Formula, Space group, Method, Elastic constant C44 [GPa], Elastic constant C55 [GPa], Elastic constant C66 [GPa], Elastic constant C15 [GPa], Elastic constant C25 [GPa], Elastic constant C35 [GPa]
monoclinic CoPtGe2, "P21/m, No. 11", DFT (r2SCAN), 87.6, 111, 103, 0.1, -14.3, 5.4